First-principles data

Formula; Space group; Theory; Result
Fr2Ag3Cl5; C2/m; GGA-PBEsol; "unit cell volume 570.7 Å³; number of atoms in the cell 20"
triclinic FrLi3Al8Sb4Te8; P1, triclinic; r2SCAN+D4; unit cell volume (48 atoms) 1473 Å³
SrLuAl4Ge4; P2/m; GGA-PBE; unit cell volume (Z = 1) 218.4 Å³
cubic Ta6NiPt; Pm-3, cubic; GGA-PBEsol; "unit cell volume (Z = 1) 132.0 Å³; volume per atom 16.49 Å³"